DFT results

1. BaSrNiO4 [I4mm, tetragonal]: r2SCAN+U conventional cell volume (14 atoms) 194.2 Å³
2. delta-MoN [P63mc, hexagonal]: MACE-MPA-0 (machine-learned potential) volume of the conventional unit cell (Z = 8) 159.1 Å³